According to PBEsol+DMFT at 600 K with U = 5.7 eV, AlCr(BO3)2 in R-3, #148 (u: 5.7, double counting: following, kelvin: 600) has a spectral weight on magnetic ions normalised to the total at the poorer edge of the DMFT energy gap, assigned 0 if there is no gap or a broad band sets it of 79 %.
According to r2SCAN meta-GGA, NaSr2NI2 in R-3m has a net spin moment of 0.00 Bohr magnetons per atom.
At the r2SCAN meta-GGA level, KHgTaTe4 in I222 shows a calculated energy band gap of 1.58 eV.
At the HSE06 hybrid DFT level, HfMo2O8 in I-4m2, #119 shows a calculated smallest valence-to-conduction band separation at the same k-point of 3.93 eV.